Computed values

Ba3Ag8In3 [C2/m] by r²SCAN -> compression modulus 47 GPa